First-principles data

[r2SCAN meta-GGA] NaAl(CO3)(OH)2 (space group Imma): hole mass (along c) = 4.9 m_e, hole mass (along a) = 7.2 m_e, hole mass (along b) = 21 m_e
[SOGGA] BaAgSn6 (space group P4/mmm): energy of formation = -0.26 eV/atom
[r2SCAN+U] Li2Fe(SO4)2 (space group P21/c): highest phonon frequency = 1248 cm-1, mean phonon frequency = 496 cm-1, Debye temperature of the mean phonon frequency = 952 K, widest phonon gap = 334 cm-1, zero point energy = 92.2 meV/atom, isochoric specific heat at 298 K = 0.806 J/(g K)
[r2SCAN+rVV10] C16H12O10 (space group P-1): electron density of states mass = 11 m_e, effective density of conduction states at 300 K = 8.8e+20 per cm³, distance to the next conduction band = 0.01 eV, hole mass = 6.9 m_e, hole density of states mass = 5.9 m_e, effective density of valence states at 300 K = 3.6e+20 per cm³
[r2SCAN meta-GGA] CaIrGaSn (space group Cmc21), at 2 gigapascals: theoretical band gap = 0.00 eV
[HSE06 hybrid DFT] Mn2CuGe (space group P4/mmm) (remark: doubtful: it relaxed to a cell whose proportions differ from the given one's by over 8%): lowest optical phonon at the zone centre (negative if imaginary) = 78.01 cm⁻¹
[r2SCAN meta-GGA] Y2CoRu3Si4 (space group P-4m2): interband ε2 (0.5 eV) = 44, interband ε2 (0.75 eV) = 29, interband ε2 (1 eV) = 23, interband ε2 (1.25 eV) = 16, interband ε2 (1.5 eV) = 13, interband ε2 (2 eV) = 15
[HSE06 hybrid DFT] CaCeCu2O4 (space group C2/m), temperature: 300, grain: 50: lattice thermal conductivity along c at 300 K by the Boltzmann equation in HSE06 = 8.27 W/(m K), share of the lattice thermal conductivity in HSE06 at 300 K that is left in grains of 50 nm = 41 %
[DFT (PBEsol)] LaYMo2N6 (space group Amm2): lowest optical phonon at the zone centre (negative if imaginary) = 83.96 cm⁻¹
[HSE06 + spin-orbit coupling] TlInS2 (space group R-3m): undoped conductivity over relaxation time (600 K) = 9e-05 ×10¹⁸ per Ω m s, undoped conductivity over relaxation time (900 K) = 0.0077 ×10¹⁸ per Ω m s
[r2SCAN meta-GGA] Sc2RhPtAl4 (space group Amm2): resistivity times mean free path along worst axis = 16.8 ×10⁻¹⁶ Ω m²
[r2SCAN+U] FeAsO4 (space group P3121): field gradient Vzz (Fe) = 2.32 ×10²¹ V/m², field gradient's asymmetry (Fe) = 0.74, field gradient Vzz (As) = -1.02 ×10²¹ V/m², field gradient's asymmetry (As) = 0.31, quadrupole coupling size (As) = 7.64 MHz, highest NQR line (As) = 3.88 MHz
[r2SCAN meta-GGA] SrPd2Ge2 (space group I4/mmm): highest phonon energy = 24 meV
[r2SCAN with HSE06 band edges] 2H-CuAlO2 (space group P63/mmc), magnesium atom occupying a copper lattice site, at the allowed chemical potentials that minimize its formation energy: formation energy with Fermi level in mid gap = 3.05 eV
[r2SCAN meta-GGA] iodide sodalite (Na4Al3Si3O12I): energy above hull = 0.0 meV/atom, cohesive energy = 5.68 eV/atom, density = 2.62 g/cm³, formation energy with spin-orbit coupling = -2.873 eV/atom
[r2SCAN+rVV10] zinc blende InAs (space group F-43m), (110) surface plane: surface semilocal electron affinity = 4.75 eV, surface semilocal ionisation energy = 5.03 eV; vs experiment: surface electron affinity = 4.9 eV (single crystal, (110) face, photoelectric threshold minus gap), surface ionisation energy = 5.31 eV (single crystal, (110) face, 2.5e+15 carriers per cm³, 300 K, photoelectric emission)
[r2SCAN+rVV10 shifted to the HSE06 gap] NaH2PO2 (space group C2/m): onset of direct absorption at 1 per μm = 6.95 eV, theoretical onset above band gap = 0.25 eV, onset of direct absorption at 10 per μm = 7.48 eV, direct absorption at 589 nm = 0.00 per μm, efficiency of an ideal solar cell 0.5 μm thick by direct absorption = 0.0 %
[BEEF-vdW, on RPBE's structures] TaNb5C6 (space group C2/m), (131) surface plane: adsorption energy of H by BEEF-vdW = 0.18 eV, adsorption energy of N by BEEF-vdW = -0.14 eV, adsorption energy of H less that of N by BEEF-vdW = 0.32 eV
[r2SCAN meta-GGA] EuCo2Ga8 (space group Pbam): theoretical band gap = 0.00 eV
[DD-RSH-CAM] Ba2P2S6 (space group P21/c), chlorine atom occupying a sulfur lattice site, crystallographic site 4e, x/a = 0.14, y/b = 0.21, z/c = 0.96 (remark: further charges may be stable): transition level above valence band (+1/-1) = 2.58 eV, transition level below conduction band (+1/-1) = 2.50 eV
[r2SCAN shifted to the HSE06 gap] Li3Dy2ErSe6 (space group C2/m) (remark: 4f levels left out): theoretical onset above band gap = 1.17 eV, onset of direct absorption at 10 per μm = 3.59 eV, direct absorption at 589 nm = 0.00 per μm, efficiency of an ideal solar cell 0.5 μm thick by direct absorption = 0.7 %
[vdW-DF-cx] Au6GeBi2 (space group P-3m1), (0001) surface plane, 17.4 Å slab (remark: doubtful: it includes the strain energy of another functional's geometry): surface energy = 0.96 J/m2
[r2SCAN+rVV10] CsTlI2Br6 (space group P-1): field gradient Vzz (I) = 165 ×10²¹ V/m², field gradient's asymmetry (I) = 0.01, quadrupole coupling size (I) = 2747 MHz, highest NQR line (I) = 824 MHz
[r2SCAN meta-GGA] CsGd2F7 (space group Cmmm): mean Bader basin volume (Cs) = 36.4 Å³, mean Bader basin volume (Gd) = 14.2 Å³, mean Bader basin volume (F) = 16.8 Å³
[r2SCAN meta-GGA] γ-MnS: mean Bader charge (Mn) = 1.23 e, mean Bader charge (S) = -1.23 e
[r2SCAN+rVV10 with HSE06 band edges] ThSe(100) (Fm-3m)/Mg2PN3(100) (Cmc21) (remark: this method failed a lab check: a barrier's change between two metals on one substrate): electron barrier = 2.32 eV, hole barrier = 2.83 eV
[r2SCAN meta-GGA] LSO (Lu2SiO5), temperature: 300 K: frequency below which heat is carried (50%) = 47 cm-1, frequency below which heat is carried (90%) = 143 cm-1
[r2SCAN + spin-orbit coupling] Ta4Co5As5 (space group I-4), free holes (remark: The undoped crystal's own electrons and holes change the coefficient by 10 μV/K or more up to 10¹⁹ per cm³ at 900 K, and the second set's often at heavier doping and lower temperature too. Those values, of which some even have their sign reversed, hang on the gap, and on giving electrons and holes the same relaxation time. r2SCAN usually makes a gap too narrow. HSE06 gives these bands a gap of 1.81 eV; The holes are so heavy that they may hop rather than move in bands, which the calculation assumes): Seebeck coefficient at 300 K (doping 1e+18 per cm³) = 790 μV/K, Seebeck coefficient at 300 K (doping 1e+19 per cm³) = 592 μV/K, Seebeck coefficient at 300 K (doping 1e+20 per cm³) = 394 μV/K, Seebeck coefficient at 300 K (doping 1e+21 per cm³) = 199 μV/K
[DFT (PBEsol)] AgCd2AlTe4 (space group I-42m), (001)-plane biaxial strain: +3%, cell clamped out of plane: energy relative to the unstrained cell = 16.17 meV/atom, mean in-plane stress, positive in tension = 2.522 GPa
[r2SCAN+U] CoAs2Te2O10 (space group P-1): elastic constant (C45) = -8.3 GPa, elastic constant (C46) = -4.8 GPa, elastic constant (C56) = 6.6 GPa
[HSE06 hybrid DFT] Li3TcO4 (space group Pmmn): theoretical band gap = 3.01 eV
[r2SCAN+rVV10] Cs3NaCe3Te8 (space group R-3m): energy of formation = -1.34 eV/atom